According to r2SCAN, KCe(NH2)4 (C2/c) has a density of states effective mass for electrons of 0.45 m₀, an effective density of states in the conduction band at 300 K of 7.6e+18 cm^-3, a gap to the next-higher conduction band in the same spin channel of 0.44 eV, an energy offset to the CBM of the other spin channel of 0.02 eV, a hole density-of-states effective mass of 18 m₀ and an effective valence band density of states (300 K) of 1.9e+21 cm^-3. According to r2SCAN0, CaH4O2Cl2 (C2/m, No. 12) has a theoretical bandgap energy of 8.09 eV. At the r2SCAN+U level, BaLaNiNbO6 (P1, No. 1) shows a G of 71.4 GPa, an E of 185 GPa, a Poisson's ratio (μ) of 0.30, a volumetric mass density of 6.67 g/cm³, a bulk modulus B of 151 GPa and a universal elastic anisotropy index of 0.14. At the r2SCAN+U level, Mn(SO4)2 (R3, No. 146) shows a T_MF of 75 K and an asymptotic Curie temperature of 56 K.